Computed values

Formula, Symmetry, Theory, Remark, Magnetic moment per formula unit [μB]
Ta2NiSe5, Cmcm, r2SCAN+rVV10, -, 0.00
tetragonal Ba-Tb-Hg-Tl compound Ba₃TbHg₃Tl, P4mm, DFT (r2SCAN), 4f moments left out, 0.00
monoclinic CsTeSe₃, P2₁/c, r2SCAN+rVV10, -, 0.00
trigonal W-Fe-Bi compound WFeBi₂, P3̄m1, r2SCAN+rVV10, -, 0.00
trigonal Mn-Co-Ni compound Mn₃Co₂Ni, P3̄m1, DFT (r2SCAN), -, 13.11
trigonal SiTe, P3̄m1, r2SCAN+rVV10, -, 0.00
rhombohedral hafnium zirconium vanadium selenide (Hf₂ZrV₂Se₁₀), R3m, DFT-PBE, another spin order may be lower, 3.76
sillenite Bi₁₂GeO₂₀, -, r2SCAN+rVV10, -, 0.00
lawrencite (FeCl₂), R3̄m, DFT-PBEsol, in its own antiferromagnetic order, 0.00
orthorhombic calcium neodymium magnesium germanide (Ca₂NdMg₄Ge₄), Immm, DFT (r2SCAN), 4f moments left out, 0.00
rhombohedral Lu₂SiI₂, R3̄m, rev-vdW-DF2, -, 0.00
tetragonal manganese zinc telluride (MnZnTe₂), P4̄m2, hybrid DFT (HSE06), -, 0.00
monoclinic Mn-Zn-Ga compound Mn₄Zn₅Ga₂, P2/m, DFT (r2SCAN), -, 0.00
rhombohedral lead phosphide (PbP₃), R3̄m, r2SCAN+rVV10, -, 0.00
tetragonal RbNaSr₂Ru₆As₆, P4mm, r2SCAN+rVV10, -, 0.00
tetragonal cerium americium oxide (Ce₄AmO₁₀), I4/mmm, DFT (r2SCAN), -, 5.00
monoclinic calcium lanthanum chromium oxide (CaLaCr₃O₇), P2₁, PBE+U, another spin order may be lower, 3.0
monoclinic magnesium zinc selenide (Mg₃ZnSe₄), Pm, HSEsol, -, 0.00
tetragonal Mn-Co-Rh compound MnCo₂Rh₃, P4/mmm, DFT (r2SCAN), -, 2.60
orthorhombic Na₂SiO₃, Pnma, DFT (r2SCAN), -, 0.00
hexagonal Mn₂CSb, P6₃/mmc, DFT-PBEsol, another spin order may be lower, 3.93
trigonal Y-Fe compound YFe₂, P3̄m1, r2SCAN+rVV10, -, 4.45
CoGa2, Fddd, DFT (r2SCAN), -, 0.00
monoclinic magnesium vanadium oxide (MgV₄O₁₀), Pm, r2SCAN+U, -, 0.00